Simulation summary

NaH (100) (Fm3̄m) deposited on InSe (0001) (P6₃/mmc)
functional: r2SCAN+rVV10
work of separation W_sep: 0.220 J/m²
shortest film–substrate distance: 3.11 Å
interfacial dipole shift: -0.194 eV

Fe₂La₂O₅S₂ [No. 12]
functional: r2SCAN
V_zz at the La nucleus: 6.53 ×10²¹ V/m²
La-site field-gradient asymmetry parameter: 0.82
La NQCC (absolute value): 32.5 MHz
highest nuclear quadrupole resonance frequency of lanthanum: 6.47 MHz
V_zz at the Fe nucleus: -5.65 ×10²¹ V/m²
Fe-site field-gradient asymmetry parameter: 0.03

CuCa₂NSe [No. 123]
functional: r2SCAN
per-atom electron population of the occupied Cu(3d) states: 9.6
band center ε_3d − E_VBM of occupied Cu states: -2.86 eV
per-atom electron population of the occupied N(2p) states: 4.8
band center ε_2p − E_VBM of occupied N states: -3.06 eV
per-atom electron population of the occupied Se(4p) states: 5.3
band center ε_4p − E_VBM of occupied Se states: -3.49 eV

Sn₇Ni₂Nd₃ [No. 65]
functional: r2SCAN
DOS(E_F) (with SOC): 0.29 per eV per atom

AgZnCu₇Ca₃ [No. 166]
functional: PBEsol
average DOS within approximately ±0.4 eV of the Fermi level: 0.452 states/eV per atom

MoW₃O₁₂ [No. 107], +2.4% [100] uniaxial strain
functional: PBEsol
remark: doubtful: two programs disagree under PBEsol
spectral reflectance at 589 nm: 23.40 %
n(589 nm): 2.770
extinction coefficient at 589 nm: 0.501

Np₂ScNaO₈ [No. 65]
functional: r2SCAN
m_h* along a: 12 m0

lithium orthothioborate (Li₃BS₃) [No. 62], native Li interstitial
functional: HSE06
remark: further charges may be stable
trap level E_t − E_v (0/1+): 3.37 eV
trap depth E_c − E_t (0/1+): 0.77 eV

Sr2MoO5 [P1]
functional: r2SCAN
shear modulus of elasticity: 30.5 GPa
elastic modulus (E): 77.8 GPa
Poisson's coefficient ν: 0.28
ρ: 4.44 g cm⁻³
K: 56.7 GPa
universal anisotropy: 0.75

CuNiYSi₂ [No. 119], (100) slab, 7.9 Å thick film
functional: LDA
remark: doubtful: it includes the strain energy of another functional's geometry
surface energy σ: 2.07 J/m²

CuPdS2 [Pmna]
functional: r2SCAN
K_0: 96 GPa

Mg₃Li₂Si₂ [No. 166], (112̄0) slab
functional: r2SCAN
work function: 3.59 eV

ReCaBa₂O₆ [No. 87]
functional: PBEsol+SOC
calculated energy gap: 0.00 eV

InSc₃O₆ [No. 148]
functional: TM
m_e*: 0.58 m0

LiPaSnS4 [Imma]
functional: r2SCAN+rVV10
E_hull: 67 meV atom⁻¹
cohesive energy E_c: 4.78 eV atom⁻¹
ρ: 4.45 g cm⁻³
SOC-corrected formation energy: -1.323 eV atom⁻¹

Ba2CuSi2O7 [P-421m]
functional: r2SCAN
formation enthalpy: -2.81 eV atom⁻¹

CuAg₂AsS₄ [No. 82], (101) slab, terminated by half a plane of Ag, with S and Cu beneath, from the bulk band edges
functional: HSE06
surface ionization energy: 5.79 eV

ZrCr₂Tl₃Se₆ [No. 12]
functional: r2SCAN+rVV10
Zr NQCC (absolute value): 3.38 MHz
highest nuclear quadrupole resonance frequency of zirconium: 0.950 MHz

junction between Ga0.5In0.5P and Al0.375In0.625P (substrate: Ga0.5In0.5P(001))
functional: HSE06+SOC
CBM of the second layer relative to the first layer: 0.134 eV
VBM of the first layer relative to the second layer: 0.130 eV
calculated energy gap of the first layer: 1.936 eV
calculated energy gap of the second layer: 2.200 eV

WC (101̄0) (P6̄m2) deposited on MgF₂ (100) (P4₂/mnm)
functional: r2SCAN+rVV10
remark: this method failed a lab check: work of separation
work of separation W_sep: 0.26 J/m²

monoclinic sodium nickel dioxide
functional: vdW-DF3-opt2
formation enthalpy: -1.29 eV atom⁻¹

Co₆VTi₅ [No. 71]
functional: r2SCAN
titanium 3d density of states at the Fermi energy per eV per titanium atom: 0.58
vanadium 3d density of states at the Fermi energy per eV per vanadium atom: 0.81
cobalt 3d density of states at the Fermi energy per eV per cobalt atom: 0.18

C₁₅H₁₈O₂S [No. 4]
functional: r2SCAN+rVV10
E_hull: 187 meV atom⁻¹
cohesive energy E_c: 4.74 eV atom⁻¹
ρ: 1.30 g cm⁻³

Ti₂GeN [No. 194]
functional: r2SCAN
K_0: 180 GPa